Ti5Si (Cmmm) by DFT (PBEsol) (remark: doubtful: it relaxed to a cell whose proportions differ from the given one's by over 8%) => V/N 15.6 Å³ per atom
rhombohedral Hf$_2$TiC$_2$ (hafnium titanium carbide) (#166) by DFT-LDA => formation energy from the elements -0.79 eV per atom
fcc Ag(100) deposited on trigonal CaZn$_2$P$_2$(0001) by r²SCAN+rVV10 => minimum distance across the interface d$_{min}$ 2.55 angstrom, interface dipole potential 0.120 eV
monoclinic Rb$_2$DyErSe$_4$ (rubidium dysprosium erbium selenide) (#10) by r²SCAN+rVV10 (remark: 4f levels left out) => E$_{hull}$ 0.0 meV per atom, ρ 5.71 g/cc
tetragonal intermetallic TaCu$_4$Zn$_5$ (#123) by r2SCAN meta-GGA => reflectance at 450 nm 48 %, reflectance at 550 nm 52 %, reflectance at 633 nm 67 %, reflectance at 650 nm 71 %
monoclinic Li$_2$Mg$_3$PuO$_6$ (lithium magnesium plutonium oxide) (#12) by r2SCAN meta-GGA => formation energy from the elements -2.81 eV per atom
Mo12AlGe3 (Pmmm) by r2SCAN meta-GGA => CIELAB lightness L* 81, CIELAB a* -1, colour coordinate b* 0.00, CIELAB chroma C* 1
orthorhombic BiCa$_3$O$_3$Cl$_3$ (#62), for T = 300 K by r2SCAN meta-GGA => median speed of heat-carrying phonons along the highest-κ direction 1.4 km s⁻¹, median lifetime of phonons carrying heat along the best-conducting direction 1.3 ps